| Formula | Space group | System | Theory | Bulk modulus B [GPa] |
|---|---|---|---|---|
| In₃GaSb₄ | P4̄3m, #215 | - | DFT (PBEsol) | 45 |
| UFe₂P₂ | I4/mmm, #139 | no spin | DFT (r2SCAN) | 222 |
| Zr₇B₁₀S₂ | P6̄m2, #187 | - | DFT (PBE) | 211 |
| Li2ZnGe | F-43m | - | DFT (PBEsol) | 55 |